At the r²SCAN+rVV10 level, the Ag2InAlSe4 (110) surface (space group I-4, tetragonal) (AgAlSe2-terminated, with Se beneath, from the bulk band edges) shows a surface electron affinity of 4.8 eV.

At the r2SCAN meta-GGA level, CrNiP2 (space group Pmc21) shows a log moment slope with log volume of 2.70 and a hydrostatic bulk modulus of 140 GPa.

According to r²SCAN+rVV10, C5H8Cl3MnNO (space group P21/c) has a formation energy of -0.6 eV per atom.

At the r²SCAN with HSE06 band edges level, Yb incorporated on the Ca sublattice (YbCa) in CaZn2As2 (space group P-3m1, trigonal) shows a transition level above valence band (+1/0) of 0.82 eV and a transition level below conduction band (+1/0) of 0.47 eV.

At the r²SCAN+rVV10 shifted to the HSE06 gap level, hexagonal ZnIn2S4 (space group P63mc, hexagonal) shows a calculated onset above band gap of 0.62 eV, an onset of direct absorption at 10 per μm of 2.66 eV, a direct absorption at 589 nm of 3.6 per μm and an efficiency of an ideal solar cell 0.5 μm thick by direct absorption of 24.4 %.

According to r²SCAN+rVV10, a-Si24Te26Se50 (remark: a learned potential made the glass) has a harmonic heat capacity (100 K) of 0.200 J/(g K), a harmonic heat capacity (150 K) of 0.238 J/(g K), a harmonic heat capacity (200 K) of 0.262 J/(g K), a harmonic heat capacity (250 K) of 0.277 J/(g K), a harmonic heat capacity (300 K) of 0.287 J/(g K) and a harmonic heat capacity (400 K) of 0.297 J/(g K).

At the r2SCAN meta-GGA level, the 119Sn Mössbauer parameters of BiSnF5 (space group C2/c, monoclinic) shows an isomer shift against CaSnO3 or SnO2 (Sn) of 3.53 mm/s, a quadrupole splitting (Sn) of 1.40 mm/s, a field gradient Vzz (Sn) of -16.2 ×10²¹ V/m² and a field gradient's asymmetry (Sn) of 0.51.

At the r2SCAN meta-GGA level, FeRuIrAl (space group F-43m) shows a states at the Fermi level of 0.42 per eV per atom.